Compound & Space group & System & Theory & Energy to exchange two nearby atoms [eV] \\
\hline
In4SbAs3 & P-43m & As and Sb on each other's sites, charge: 0 & r2SCAN+rVV10 & -0.14 \\